First-principles data

| Formula | Symmetry | Theory | Plasma frequency [eV] | Rms Fermi velocity [×10⁵ m/s] | Resistivity times mean free path [×10⁻¹⁶ Ω m²] | Lowest plasma frequency [eV] | Highest plasma frequency [eV] | Resistivity times mean free path along best axis [×10⁻¹⁶ Ω m²] |
|---|---|---|---|---|---|---|---|---|
| hexagonal La2Ag2GeSi | P-6m2, #187 | DFT (r2SCAN) | 1.83 | 4.83 | 77.7 | 0.94 | 2.14 | 59.6 |
| hexagonal LuCd2 | P6/mmm, #191 | DFT (r2SCAN) | 6.03 | 7.47 | 10.7 | 5.39 | 7.13 | 7.79 |
| tetragonal Pd2TaIn | P4/mmm, #123 | DFT (r2SCAN) | 6.11 | 5.99 | 8.62 | 5.81 | 6.25 | 7.76 |
| monoclinic Zr6C3O2N | C2/m, #12 | DFT (r2SCAN) | 4.80 | 6.45 | 14.8 | 3.65 | 5.39 | 12.3 |
| monoclinic La8PdAl2 | C2/m, #12 | DFT (r2SCAN) | 2.25 | 2.71 | 28.1 | 1.98 | 2.50 | 23.8 |
| tetragonal EuRu2GeAs | I4mm, #107 | DFT (r2SCAN) | 3.56 | 3.80 | 16.3 | 3.13 | 4.28 | 11.5 |
| orthorhombic NbSi | P212121, #19 | DFT (r2SCAN) | 2.17 | 2.79 | 30.5 | 1.76 | 2.45 | 25.3 |
| trigonal Sc3TiC2S2 | P3m1, #156 | DFT (r2SCAN) | 2.79 | 3.74 | 24.4 | 0.77 | 3.37 | 16.9 |
| Ag2ZnCl5 | C2/c | r2SCAN+rVV10 | 1.10 | 1.47 | 76.0 | 0.40 | 1.77 | 35.6 |
| monoclinic Pa6P2Te3S | C2/m, #12 | r2SCAN+rVV10 | 2.70 | 2.11 | 14.8 | 2.04 | 3.00 | 12.0 |
| Sc4Si2N | I4/mmm | DFT (r2SCAN) | 2.33 | 2.23 | 22.6 | 2.29 | 2.35 | 21.8 |
| orthorhombic Ca5Mg2Ga | Pbam, #55 | DFT (r2SCAN) | 2.76 | 3.50 | 24.7 | 2.59 | 2.89 | 22.4 |